When La2AgSn2 (C2/m) is calculated with r²SCAN, the states at the Fermi level per eV per atom of its element (La 5d) is 0.56, the states at the Fermi level per eV per atom of its element (La 4f) is 0.062, the states at the Fermi level per eV per atom of its element (Ag 4d) is 0.037, the states at the Fermi level per eV per atom of its element (Sn 5s) is 0.015 and the states at the Fermi level per eV per atom of its element (Sn 5p) is 0.18.
When Pd3Al2 (I4/mmm) is calculated with r²SCAN, the states at the Fermi level is 0.30 per eV per atom.
When LiCaAlSi2 (I-4m2, #119) is calculated with r²SCAN, the field gradient Vzz (Li) is -0.08 ×10²¹ V/m², the field gradient's asymmetry (Li) is 0.00, the quadrupole coupling size (Li) is 0.080 MHz, the highest NQR line (Li) is 0.040 MHz, the field gradient Vzz (Ca) is 1.12 ×10²¹ V/m² and the field gradient's asymmetry (Ca) is 0.00.
We ran r²SCAN on CuAgAuGa (F-43m, #216) and found that its states at the Fermi level per eV per atom of its element (Cu 3d) is 0.099, its states at the Fermi level per eV per atom of its element (Ag 4d) is 0.057, its states at the Fermi level per eV per atom of its element (Au 5d) is 0.092, its states at the Fermi level per eV per atom of its element (Ga 4s) is 0.12 and its states at the Fermi level per eV per atom of its element (Ga 4p) is 0.41.
When Pt2Ag3 (R-3m) is calculated with GGA-PBEsol, the formation energy is -0.04 eV per atom.
We ran HSE06+BSE on strontium hafnate (R-3c, #167) and found that its binding energy of the lowest direct exciton is 0.617 eV and its refractive index at 589 nm with excitons is 2.067.
When Cd3HgZn3S7 (R3m, #160) is calculated with DD-RSH-CAM+SOC, the calculated band gap is 2.08 eV.
When Ca3SnSi2O9 (P2_1/c, #14) is calculated with HSE, the electronic permittivity is 2.95, the refractive index is 1.72, the birefringence is 0.012, the reflectance below the gap is 0.070 and the electronic polarisability is 18.1 Å³ per formula unit.
When Hf2CuPd (P2_1/m, #11) ((4,4) superlattice) is calculated with r²SCAN, the volume is 17.4 Å³ per atom.
We ran r2SCAN shifted to the HSE06 gap on CdSeO3 (Pnma) and found that its onset of direct absorption at 1 per μm is 5.22 eV, its calculated onset above band gap is 0.53 eV, its onset of direct absorption at 10 per μm is 5.35 eV, its direct absorption at 589 nm is 0.00 per μm and its efficiency of an ideal solar cell 0.5 μm thick by direct absorption is 0.0 %.
We ran HSE on SrCaAsN (Cmcm, #63) (same cell size and shape as SrCaAuN) and found that its calculated band gap is 0.00 eV.
When Sr6GaN5 (P6_3/mcm, #193) (at T = 600 K) is calculated with r²SCAN, the frequency below which heat is carried (50%) is 46 cm-1 and the frequency below which heat is carried (90%) is 137 cm-1.
When CeRuIn2 (Cmcm) is calculated with r²SCAN, the absorption of a small sphere in water (400 to 700 nm) is 14 μm²/μm³ and the absorption of a small sphere in water (700 to 1350 nm) is 4.9 μm²/μm³.
We ran r2SCAN+rVV10 on TbZrSb (I4/mmm, #139) and found that its elastic constant (C11) is 125 GPa, its elastic constant (C12) is 77.1 GPa, its elastic constant (C13) is 51.9 GPa, its elastic constant (C33) is 174 GPa, its elastic constant (C44) is 46.6 GPa and its elastic constant (C66) is 67.1 GPa.
When lithium triniobate (C2/c, #15) is calculated with r²SCAN, the mean phonon frequency (Li) is 266 cm-1, the mean phonon frequency (Nb) is 244 cm-1 and the mean phonon frequency (O) is 440 cm-1.
When XeF2 (I4/mmm) is measured, the density is 4.32 g/cm³ (body-centred tetragonal, 298 K) and the formation enthalpy is -39.2 kcal/mol (solid, 298 K). When XeF2 (I4/mmm) is calculated with r2SCAN+rVV10, the energy above hull is 0.0 meV/atom, the cohesive energy is 1.29 eV/atom, the density is 4.65 g/cm³ and the formation energy with spin-orbit coupling is -0.719 eV/atom.
When LaMg2TaN4 (Pmn21) is calculated with r²SCAN, the elastic constant (C11) is 200 GPa, the elastic constant (C12) is 110 GPa, the elastic constant (C13) is 108 GPa, the elastic constant (C22) is 133 GPa, the elastic constant (C23) is 73.6 GPa and the elastic constant (C33) is 170 GPa.
When CaScNi2Al4 (Amm2) is calculated with r²SCAN, the elastic constant (C44) is 54.2 GPa, the elastic constant (C55) is 57.8 GPa and the elastic constant (C66) is 98.8 GPa.
We ran r2SCAN+rVV10 on MgGeSb2 (I-42d, #122) and found that its net magnetic moment is 0.00 μB per atom.
When Al on Ge's site in MgGa2GeN4 (I-42m) (in the growth that favours it most) is calculated with r2SCAN with HSE06 band edges (remark: further charges may be stable), the formation energy with Fermi level at valence band top (charge +1) is 2.33 eV, the formation energy with Fermi level at valence band top (charge 0) is 1.78 eV and the formation energy with Fermi level at valence band top (charge -1) is 2.55 eV.
When MgNbPt2 (P4/mmm, #123) is calculated with RPA@PBEsol (remark: doubtful: it includes the strain energy of another functional's geometry), the formation energy is -0.78 eV per atom.
We ran r²SCAN on MgRuIrO6 (P-31c, #163) (remark: without LO-TO splitting) and found that its highest zone-center phonon frequency is 673 cm⁻¹.
We ran HSE on LiPmSe2 (R-3m, #166) (remark: 4f levels left out) and found that its calculated least direct gap is 3.24 eV.
When PbSnSSe (P2/m) is calculated with PET-OMat-S (machine-learned potential), the lowest optical phonon at the zone centre (negative if imaginary) is -68.04 cm⁻¹.
When conduction-band electrons in andalusite-type Al2GeO5 is calculated with r2SCAN with spin–orbit coupling, the Seebeck coefficient at 600 K (doping 1e+18 per cm³) is -473 μV/K, the Seebeck coefficient at 600 K (doping 1e+19 per cm³) is -278 μV/K and the Seebeck coefficient at 600 K (doping 1e+20 per cm³) is -110 μV/K.
We ran GGA-PBEsol on Ru3Ni (Pmm2, #25) (remark: without LO-TO splitting) and found that its highest zone-center phonon frequency is 264 cm⁻¹.
When a (1-10) slab of manganese molybdate (P-1, #2) is calculated with r2SCAN+U, the surface energy is 0.36 J/m².
We ran HSE on MgMn2P2 (P-3m1) (remark: doubtful) and found that its elastic constant C44 is 29.17 GPa, its Poisson's ratio (Hill average) is 0.327, its longitudinal speed of sound in a polycrystal is 5.566 km/s, its transverse speed of sound in a polycrystal is 2.822 km/s and its elastic Debye temperature is 352.3 K.
When BAlAs2 (Pmm2) (+1.5% biaxial strain in the (001) plane) is calculated with GGA-PBEsol, the volume is 18.1 Å³ per atom.
We ran r²SCAN on GdRh4Cd (F-43m, #216) and found that its field gradient Vzz (Gd) is 0.00 ×10²¹ V/m², its field gradient Vzz (Rh) is -0.73 ×10²¹ V/m², its field gradient's asymmetry (Rh) is 0.00 and its field gradient Vzz (Cd) is 0.00 ×10²¹ V/m².
We ran r2SCAN with HSE06 band edges on a Mo_{Te} center in MoTeO6 (R-3, #148) (in equilibrium with the competing phases the host would decompose into) and found that its formation energy with Fermi level at valence band top (charge +3) is -3.80 eV.
We ran r²SCAN on a random solid solution of Sc0.65In0.35NbO4 (P2/c, #13) and found that its mean nearest neighbour distances (Sc–O) is 2.12 Å and its mean nearest neighbour distances (In–O) is 2.17 Å.